Computed values

Cu2CdO4 (I41/a) (gap: G0W0, wavelength: 365, period: 100, width: 30, height: 150) was studied in r2SCAN+U with the gap of G₀W₀@r2SCAN, with independent particles, where its refractive index n of the film at 365 nm equals 3.40.